## InGaAl2Sb4 (Amm2)
PET-OMAD-S (machine-learned potential) results
min. optical phonon freq. at Γ (imag. as negative): 37.00 cm^-1
mean linear expansion coefficient α at 300 K: 7.455 ppm/°C
mode-averaged Grüneisen parameter at T = 300 K: 0.836
constant-pressure heat capacity at 300 K: 188.40 J/(mol K)
S_298.15: 297.28 J/(mol K)